First-principles data

crystal & functional & superconducting critical temperature T_c (isotropic Migdal–Eliashberg, r2SCAN) [K] & lab value \\
\hline
MgZn2-type Re2Sc & isotropic Eliashberg theory in r2SCAN & 3.3 & superconducting temperature 4.2 K (MgZn2 type) \\